{"compound": "Ba2Pt4ZnSb3", "space_group": "P-4m2", "method": "r²SCAN", "resistivity times mean free path along worst axis [×10⁻¹⁶ Ω m²]": 36.8}
{"compound": "monoclinic indium sulfide In6S7", "space_group": "P21/m", "method": "r²SCAN + spin-orbit coupling", "remark": "The undoped crystal's own electrons and holes change the coefficient by 10 μV/K or more up to 10¹⁸ per cm³ at 600 K and up to 10¹⁹ at 900 K, and the second set's often at heavier doping and lower temperature too. Those values, of which some even have their sign reversed, hang on the gap, and on giving electrons and holes the same relaxation time. r2SCAN usually makes a gap too narrow. HSE06 gives these bands a gap of 0.81 eV", "undoped conductivity over relaxation time (third, 300 K) [×10¹⁸ per Ω m s]": 0.00010, "undoped conductivity over relaxation time (third, 600 K) [×10¹⁸ per Ω m s]": 0.027, "undoped conductivity over relaxation time (third, 900 K) [×10¹⁸ per Ω m s]": 0.22}